Computed values

r2SCAN meta-GGA run on SnGe [Pmma], (001) surface, 6.3 Å film, hydrogen-capped finished: surface IP = 5.12 eV
DFT (PBE) run on K3VSe4 [R3c] finished: E_form = -1.05 eV per atom
HSE06@PBE run on zinc monoxide finished: calculated smallest direct gap = 2.586 eV; vs lab value: band gap = 3.4 eV (298 K)
r2SCAN meta-GGA run on Ba2 Ni1 O6 Ta1 [R3m] finished: calculated smallest direct gap = 1.30 eV
r2SCAN meta-GGA run on Mg2 N3 V1 [Cmc2₁] finished: cell volume per atom = 12.0 Å³ per atom
r2SCAN meta-GGA run on Be2 Co1 O3 [Cc] finished: E_form = -2.27 eV per atom
HSE06 hybrid DFT run on thallium tantalum selenide [I4̄3m] finished: calculated band gap = 2.78 eV
PBEsol+DMFT at 600 K with a fixed double counting, paramagnetic run on La1 Mn2 Si2 [I4/mmm], double counting: fixed, kelvin: 600 finished: band gap of the paramagnetic state from DMFT = 0.0 eV, largest long-lived local moment of the paramagnet along a single axis from dynamical mean-field theory = 3.0 Bohr magnetons, largest equal-time local moment along one axis in DMFT = 3.33 Bohr magnetons
at 0 K, r2SCAN run on F2 O2 Tl1 V1 [P2₁] finished: maximum r_ij^S = 170.91 pm/V, maximum clamped electro-optic figure of merit n³r = 1967.3 pm/V, constant-strain n³r normalised by the permittivity along the field for the most favourable direction = 35.69 pm/V
DFT (PBEsol) run on aluminium arsenide, -0.5% uniaxial strain parallel to [001] finished: density = 3.701 g/cm^3, ⟨d_NN⟩ = 2.458 Å, shortest Al–X distance (X in the first shell) = 2.458 Å, largest Al–ligand distance in the first coordination shell = 2.458 Å, average transverse strain = 0.169 %; vs lab value: unstrained AlAs (zincblende, F-43m): density = 3.76 g/cm³
r2SCAN meta-GGA run on Al1 Li1 O3 V1 [C2] finished: energy of the lowest non-ferromagnetic order relative to the ferromagnetic state = -335 meV per magnetic atom
r2SCAN meta-GGA run on Ba3 F18 Ti4 [P1̄] (remark: the magnetic order is undecided) finished: net spin moment = 0.16 Bohr magnetons per atom
r2SCAN meta-GGA run on B1 C2 N2 Sc1 [R3̄m] finished: E_form = -0.18 eV per atom
DFT (PBEsol) run on ordered NiGe₀.₅Si₀.₅ [P2₁/m], (001) in-plane biaxial strain of -2.4% finished: largest Si–ligand distance in the first coordination shell = 2.363 Å, (001) out-of-plane strain = 2.704 %
revPBE run on NaCl-type barium monotelluride finished: effective mass of electrons = 0.28 m₀
DFT (PBEsol) run on MoZr3N4 [P-6m2] finished: cell volume per atom = 11.2 Å³ per atom